Formula & Symmetry & Functional & Remark & Result \\
\hline
orthorhombic ZnSr4Si3 & No. 25 & r2SCAN meta-GGA & - & principal EFG component V_zz at the Zn site 8.49 ×10²¹ V/m²; Zn quadrupolar asymmetry parameter η_Q 0.42; Zn quadrupolar coupling magnitude 25.1 MHz; highest NQR transition frequency for Zn 7.28 MHz \\
orthorhombic Mn4MgCaO10 & No. 38 & r2SCAN meta-GGA & not the ground state & net magnetization 0.75 μB per atom \\